HSEsol gives TiFe₆Ge₄Si₂ (P6/mmm, #191) (under uniaxial strain of -1.5% in the [11̄00] direction) a net magnetization of 0.0 μ_B/atom.
HSE gives rutile MoO2 (P42/mnm) (-1.5% biaxial strain in the (110) plane) a net magnetization of 0.7 μ_B/atom.
GGA-PBEsol gives the double perovskite La₂ZnIrO₆(010) surface (5.7 Å thick film) a net magnetization of 0.1 μ_B/atom.
r2SCAN+U predicts that Bi₅Fe₂O₁₂ (C2/m, #12) has a net magnetization of 0.0 μ_B/atom.
r2SCAN+rVV10 predicts that C (Immm, #71) has a net magnetization of 0.0 μ_B/atom.
r²SCAN gives Ni₅Si (Cmmm, #65) a net magnetization of 0.3 μ_B/atom.
r²SCAN predicts that the Pt₆Ni₅Si(010) surface (Cmmm, #65) (17.3 Å thick film) (remark: doubtful) has a net magnetization of 0.5 μ_B/atom.
HSE06+D3 predicts that zinc blende BeSe (F4̄3m, #216) has a net magnetization of 0.0 μ_B/atom.
r²SCAN gives TiCu₃Si₃ (P4/nmm, #129) a net magnetization of 0.0 μ_B/atom.
r2SCAN+U predicts that MnOF (C2/m, #12) has a net magnetization of 0.0 μ_B/atom.
r²SCAN predicts that Sc₆Fe₂Ga (Immm, #71) has a net magnetization of 0.2 μ_B/atom.
r²SCAN predicts that MnCo7 (Fm-3m) (-0.5% biaxial strain in the (110) plane) has a net magnetization of 1.9 μ_B/atom.